Simulation summary

According to r2SCAN+U shifted to the HSE06 gap, K4Fe4(PO4)5 (Cc) has a calculated onset–gap separation (E<sub>onset</sub> − E<sub>gap</sub>) of 0.06 eV, a direct absorption onset at α = 10 μm⁻¹ of 3.50 eV, an optical absorption coefficient for vertical transitions at a wavelength of 589 nm of 0.00 per μm and an ideal PCE at 0.5 μm absorber thickness (direct transitions only) of 10.6 %. According to r2SCAN+rVV10 shifted to the HSE06 gap, Rb<sub>2</sub>Ce<sub>2</sub>NpS<sub>6</sub> (C2/m) has a calculated onset–gap separation (E<sub>onset</sub> − E<sub>gap</sub>) of 0.03 eV, a direct absorption onset at α = 10 μm⁻¹ of 2.38 eV, an optical absorption coefficient for vertical transitions at a wavelength of 589 nm of 0.00 per μm and an ideal PCE at 0.5 μm absorber thickness (direct transitions only) of 10.1 %. According to r2SCAN+rVV10 shifted to the HSE06 gap, AlS (P6<sub>3</sub>/mmc) has a calculated onset–gap separation (E<sub>onset</sub> − E<sub>gap</sub>) of 1.04 eV, a direct absorption onset at α = 10 μm⁻¹ of 3.42 eV, an optical absorption coefficient for vertical transitions at a wavelength of 589 nm of 0.00 per μm and an ideal PCE at 0.5 μm absorber thickness (direct transitions only) of 1.8 %. According to r2SCAN+rVV10 shifted to the HSE06 gap, K<sub>2</sub>Sc<sub>2</sub>SnS<sub>6</sub> (C2/m) has a calculated onset–gap separation (E<sub>onset</sub> − E<sub>gap</sub>) of 0.50 eV, a direct absorption onset at α = 10 μm⁻¹ of 2.90 eV, an optical absorption coefficient for vertical transitions at a wavelength of 589 nm of 0.00 per μm and an ideal PCE at 0.5 μm absorber thickness (direct transitions only) of 6.9 %. At the r2SCAN shifted to the HSE06 gap level, AgVCl<sub>6</sub> (R-3) shows a calculated onset–gap separation (E<sub>onset</sub> − E<sub>gap</sub>) of 0.03 eV, a direct absorption onset at α = 10 μm⁻¹ of 1.36 eV, an optical absorption coefficient for vertical transitions at a wavelength of 589 nm of 27 per μm and an ideal PCE at 0.5 μm absorber thickness (direct transitions only) of 32.1 %. At the r2SCAN+rVV10 shifted to the HSE06 gap level, Ag<sub>2</sub>CuBr<sub>4</sub> (I-42m) shows a calculated onset–gap separation (E<sub>onset</sub> − E<sub>gap</sub>) of 0.15 eV, a direct absorption onset at α = 10 μm⁻¹ of 1.71 eV, an optical absorption coefficient for vertical transitions at a wavelength of 589 nm of 15 per μm and an ideal PCE at 0.5 μm absorber thickness (direct transitions only) of 27.9 %. According to r2SCAN+rVV10 shifted to the HSE06 gap, BaAg<sub>2</sub>Se<sub>2</sub> (Pnma) has a calculated onset–gap separation (E<sub>onset</sub> − E<sub>gap</sub>) of 0.07 eV, a direct absorption onset at α = 10 μm⁻¹ of 2.17 eV, an optical absorption coefficient for vertical transitions at a wavelength of 589 nm of 9.1 per μm and an ideal PCE at 0.5 μm absorber thickness (direct transitions only) of 30.1 %. At the r2SCAN+rVV10 shifted to the HSE06 gap level, C<sub>16</sub>H<sub>12</sub>F<sub>3</sub>NO<sub>4</sub> (P-1) shows a calculated onset–gap separation (E<sub>onset</sub> − E<sub>gap</sub>) of 0.15 eV, a direct absorption onset at α = 10 μm⁻¹ of 2.87 eV, an optical absorption coefficient for vertical transitions at a wavelength of 589 nm of 0.00 per μm and an ideal PCE at 0.5 μm absorber thickness (direct transitions only) of 6.0 %. At the r2SCAN+rVV10 shifted to the HSE06 gap level, Ge<sub>2</sub>SeS (P2<sub>1</sub>/m) shows a calculated onset–gap separation (E<sub>onset</sub> − E<sub>gap</sub>) of 0.19 eV, a direct absorption onset at α = 10 μm⁻¹ of 2.33 eV, an optical absorption coefficient for vertical transitions at a wavelength of 589 nm of 5.2 per μm and an ideal PCE at 0.5 μm absorber thickness (direct transitions only) of 24.9 %. According to r2SCAN+U shifted to the HSE06 gap, Fe<sub>2</sub>Ti<sub>3</sub>Sb(PO<sub>4</sub>)<sub>6</sub> (P1) has a calculated onset–gap separation (E<sub>onset</sub> − E<sub>gap</sub>) of 0.11 eV, a direct absorption onset at α = 10 μm⁻¹ of 2.24 eV, an optical absorption coefficient for vertical transitions at a wavelength of 589 nm of 0.00 per μm and an ideal PCE at 0.5 μm absorber thickness (direct transitions only) of 11.3 %. According to r2SCAN shifted to the HSE06 gap, ZnRuTeO<sub>6</sub> (P4<sub>2</sub>nm) has a calculated onset–gap separation (E<sub>onset</sub> − E<sub>gap</sub>) of 0.15 eV, a direct absorption onset at α = 10 μm⁻¹ of 2.94 eV, an optical absorption coefficient for vertical transitions at a wavelength of 589 nm of 0.00 per μm and an ideal PCE at 0.5 μm absorber thickness (direct transitions only) of 13.4 %. At the r2SCAN+rVV10 shifted to the HSE06 gap level, AuInS<sub>2</sub> (P2<sub>1</sub>) shows a calculated onset–gap separation (E<sub>onset</sub> − E<sub>gap</sub>) of 0.57 eV, a direct absorption onset at α = 10 μm⁻¹ of 3.69 eV, an optical absorption coefficient for vertical transitions at a wavelength of 589 nm of 0.34 per μm and an ideal PCE at 0.5 μm absorber thickness (direct transitions only) of 17.4 %.